Computed values

Crystal & Symmetry & Method & Energy above the convex hull [meV/atom] & Cohesive energy of the solid [eV per atom] & ρ [g/cc] & ΔH$_{f}$ (incl. SOC) [eV per atom] \\
\hline
BiCu$_{3}$O$_{2}$(SeO$_{3}$)$_{2}$Br & Pmmn, no. 59 & r2SCAN+rVV10 & 0.0 & 3.92 & 5.77 & -0.913 \\